Simulation summary

AlGa₃As₄ in Cm | DFT-LDA | volume of the conventional unit cell: 355.2 Å³ | number of formula units Z: 2
Sr₃ZnO₄ in Pm-3m | r2SCAN meta-GGA | volume of the conventional unit cell: 125.7 Å³ | number of formula units Z: 1
Mg₃Sb₂O₈ in Cmce | PET-OMat-S (machine-learned potential) | volume of the conventional unit cell (Z = 4): 645.8 Å³
KAgH3 in I4/mmm | WC | volume of the conventional unit cell: 250.3 Å³ | number of atoms in the cell: 20
M-YTaO4 in C2/c | r2SCAN+rVV10 | volume of the conventional unit cell: 291.4 Å³ | number of formula units Z: 4
ReAlSi in P4/nmm | DFT-LDA | volume of the conventional unit cell (6 atoms): 79.26 Å³
Ta₃PtN in Pmmm | r2SCAN+SOC | volume of the conventional unit cell: 73.74 Å³ | number of atoms in the cell: 5
c-ZrO₂ | SevenNet-l3i5 (machine-learned potential) | volume of the conventional unit cell: 136.5 Å³ | number of atoms in the cell: 12 | volume per atom: 11.38 Å³
alpha-ThSi2-type LaSi₂ in I4₁/amd | DFT-LDA | volume of the conventional unit cell (12 atoms): 247.0 Å³
AlSiPS in P3m1 | r2SCAN+rVV10 | volume of the conventional unit cell (4 atoms): 85.56 Å³
Sr₃Sn₂N₂ in I4/mmm | r2SCAN meta-GGA | volume of the conventional unit cell: 332.5 Å³ | number of atoms in the cell: 14 | volume per atom: 23.75 Å³
LiInF₄ in Cmmm | GGA-PBEsol | volume of the conventional unit cell (Z = 2): 146.2 Å³ | volume per atom: 12.18 Å³
RbCaSbI₆ in P312 | r2SCAN meta-GGA | volume of the conventional unit cell: 438.0 Å³ | number of atoms in the cell: 9
pyrite-type PbO₂ | TM | volume of the conventional unit cell: 157.5 Å³ | number of atoms in the cell: 12 | volume per atom: 13.12 Å³
In₃GaNP₂As in Pm | r2SCAN meta-GGA | volume of the conventional unit cell (Z = 1): 175.8 Å³ | volume per atom: 21.98 Å³
CdAlSbSe in R3m | r2SCAN meta-GGA | volume of the conventional unit cell (hexagonal axes): 347.5 Å³ | number of atoms in the cell: 12
Sb₄S₃Te₃ in P2₁/m | MACE-MPA-0+D3(BJ) (machine-learned potential) | volume of the conventional unit cell: 575.6 Å³ | number of atoms in the cell: 20
CsCaN₃O₆ in R3 | r2SCAN-L | volume of the conventional unit cell (hexagonal axes): 500.3 Å³ | number of atoms in the cell: 33
Ti₈C₃N in R-3m | r2SCAN meta-GGA | volume of the conventional unit cell (hexagonal axes): 473.4 Å³ | number of formula units Z: 3 | volume per atom: 13.15 Å³
Ti₂Mo₂Rh in I4/mmm | r2SCAN meta-GGA | volume of the conventional unit cell (10 atoms): 152.7 Å³
Hg₄SSeTe₂ in P3m1 | HSE03 | volume of the conventional unit cell: 252.8 Å³ | number of formula units Z: 1 | volume per atom: 31.61 Å³
In2PAs in R3m | PET-OMat-S (machine-learned potential) | volume of the conventional unit cell (hexagonal axes): 672.4 Å³ | number of atoms in the cell: 24
C₁₈H₁₃Br in P-1 | r2SCAN+rVV10 | volume of the conventional unit cell (64 atoms): 654.7 Å³
GaVC2 in P3m1 | MACE-MPA-0+D3(BJ) (machine-learned potential) | volume of the conventional unit cell: 140.8 Å³ | number of formula units Z: 3
KWF₇ in R3 | r2SCAN+U | volume of the conventional unit cell (hexagonal axes): 447.7 Å³ | number of atoms in the cell: 27
A15 Nb3Sn in Pm-3n | GGA-PBEsol | volume of the conventional unit cell (8 atoms): 145.1 Å³ | volume per atom: 18.14 Å³
Cr2CuC in Pmmn | GGA-PBEsol | volume of the conventional unit cell: 81.87 Å³ | number of formula units Z: 2
Cu2ZnTeO6 in C2/c | r2SCAN meta-GGA | volume of the conventional unit cell (Z = 4): 501.2 Å³ | volume per atom: 12.53 Å³
ScSI in Pmmn | HSEsol | volume of the conventional unit cell: 179.2 Å³ | number of formula units Z: 2
NaVCl₃ in P6₃22 | GGA-PBE | volume of the conventional unit cell: 240.4 Å³ | number of formula units Z: 2
Cd₄SnS₅ in I4/mmm | MS1 | volume of the conventional unit cell (20 atoms): 428.1 Å³
MgPbSSe in P-6m2 | GGA-PBEsol | volume of the conventional unit cell (Z = 2): 183.9 Å³